[r2SCAN+rVV10] KZnAuSe2 (Cmme): mh* (∥ a) = 0.16 m₀, hole effective mass along the b axis = 1.9 m₀, hole effective mass along [001] = 2.1 m₀
[r2SCAN+rVV10] Ag2SnAsTe4 (P2/m): wavelength of the reflectance dip = 500 nm, dip reflectivity R_dip = 62 %
[SCAN+rVV10] Ba2CuO3 (Immm): density of states within about 0.4 eV of the Fermi energy = 0.121 states/eV per atom
[HSE06 with spin–orbit coupling] Ba2Te3 (P-1), CB electrons: max. power factor/τ (T = 300 K) = 16 ×10¹⁰ W/(m K² s), max. power factor/τ (T = 600 K) = 48 ×10¹⁰ W/(m K² s), max. power factor/τ (T = 900 K) = 84 ×10¹⁰ W/(m K² s)
[DFT (r2SCAN)] CaRu2Sb2 (I4/mmm): density of states at the Fermi energy including spin-orbit interaction = 0.32 per eV per atom
[r2SCAN with spin–orbit coupling] arsenic trisulfide (As2S3) (C2/m) (remark: The undoped crystal's own electrons and holes change the coefficient by 10 μV/K or more up to 10¹⁹ per cm³ at 900 K, and the second set's often at heavier doping and lower temperature too. Those values hang on the gap, and on giving electrons and holes the same relaxation time. r2SCAN usually makes a gap too narrow): undoped Seebeck coefficient at 600 K in the density-of-states scattering model = -593 μV/K, undoped Seebeck coefficient at 900 K in the density-of-states scattering model = -504 μV/K
[DFT (r2SCAN)] CuCdAlS3 (Cm) (remark: signs depend on the cell's orientation): piezoelectric constant d11 = 5.0 pC/N, piezoelectric constant d12 = -1.8 pC/N, piezoelectric constant d13 = -2.8 pC/N, piezoelectric constant d15 = -1.3 pC/N, piezoelectric constant d24 = 4.0 pC/N, piezoelectric constant d26 = -6.5 pC/N
[DFT (r2SCAN)] ordered Y3PtSe1.5S0.5 (C2/m): Im ε_inter at ħω = 3 eV = 4.1, Im ε_inter at ħω = 5 eV = 6.8
[r2SCAN+rVV10] Zr2TeSe2 (Immm): modulus of elasticity in shear = 42.2 GPa, elastic modulus (E) = 104 GPa, Poisson ratio = 0.24, ρ = 6.26 g/cm3, bulk modulus under hydrostatic loading = 64.7 GPa, Ranganathan–Ostoja-Starzewski anisotropy index = 1.4
[r2SCAN+rVV10] In4Br7 (C2/c): calculated band gap = 2.33 eV
[r2SCAN with HSE06 band edges] Y4GeO8 (Pnma), H interstitial defect: transition level (+/−) above Ev = 2.99 eV, transition level (+/−) below Ec = 2.01 eV
[DFT (r2SCAN)] Ti2Ni (I4/mcm): lowest zone-center optical phonon frequency (negative if imaginary) = 131.3 cm⁻¹
[DFT (r2SCAN)] PdCu3N (Pm-3m), (100) surface, ending in PdCu over Cu2N and, on the other side, ending in Cu2N over PdCu: mean E_surf = 1.43 J/m², mean surface stress (fxx + fyy)/2 (tension positive) = 3.0 N/m
[r2SCAN+rVV10] NbS2Cl2 (C2/m): Nb 4d orbital occupancy per atom = 3.9, S 3p orbital occupancy per atom = 4.1, normalized first moment of the occupied S 3p projected density of states about the VBM = -4.10 eV, Cl 3p orbital occupancy per atom = 5.4, normalized first moment of the occupied Cl 3p projected density of states about the VBM = -3.50 eV
[DFT (r2SCAN)] Ca5Mg4Ga (P4/mmm): real permittivity ε′ at 633 nm = -8.0, ε2 at 633 nm = 9.6
[DFT (r2SCAN)] Al2S2Se (Cc), on the lattice of Ga2S2Se (remark: doubtful: two programs disagree under PBEsol): mean nearest-neighbor separation = 2.252 Å
[DFT-PBEsol] yttrium monocarbide (YC) (P63/mmc): density of states within about 0.2 eV of the Fermi energy = 1.044 states/eV per atom, average Fermi velocity = 3.035 10⁵ m/s, structural energy difference relative to the Cmcm form = 378.1 meV atom⁻¹
[r2SCAN+rVV10] Tl3InGa2I6 (C2/m): Ga 4s orbital occupancy per atom = 2.0, normalized first moment of the occupied Ga 4s projected density of states about the VBM = -3.90 eV, Ga 4p orbital occupancy per atom = 1.0, I 5p orbital occupancy per atom = 5.2, normalized first moment of the occupied I 5p projected density of states about the VBM = -2.45 eV
[hybrid DFT (HSE06)] La2Pd2O7 (Fd-3m): calculated direct band gap = 2.53 eV, calculated electronic band gap Eg with SOC included = 2.03 eV
[r2SCAN+U] KLiUBr6 (P-31c): in-plane (ab) electron effective mass = 19 m₀
[r2SCAN shifted to the HSE06 gap with spin–orbit coupling] Lu3BiO3 (C2/m): calculated absorption onset relative to the band gap = 0.50 eV, threshold energy for direct absorption of 10 per micrometer = 1.50 eV, direct contribution to the absorption coefficient at 589 nm = 12 per μm, ideal solar cell efficiency for a 0.5 μm thick absorber with direct absorption only = 10.1 %
[r2SCAN+rVV10] La2Ni4P3 (I-4m2), (100)-oriented surface, 7.9 Å film: density of states within about 0.2 eV of the Fermi energy = 0.629 states/eV per atom
[DFT-PBEsol] 2H-barium nickelate (P63/mmc), +2% biaxial strain in the (0001) plane, other dimensions held: electron effective mass m* = 1.41 m₀
[DFT (r2SCAN)] ditungsten nitride (W2N) (P63/mmc): unscreened Drude plasma frequency ħω_p = 5.59 eV, lowest unscreened intraband plasma energy over electric-field directions = 5.48 eV, opaque-surface solar absorptance α_sol = 48 %, luminous transmittance T_lum for a 10 nm thin film = 27 %, width of the photon-energy range with hyperbolic dispersion = 0.00 eV, interband ε2 averaged over 800–2500 nm = 14